Calculated properties

With r²SCAN+rVV10, we obtain for the (100) surface of BaSn2O2(OH)2 (P21/m) (ending in O over H) a surface energy γ of 0.4 J/m^2.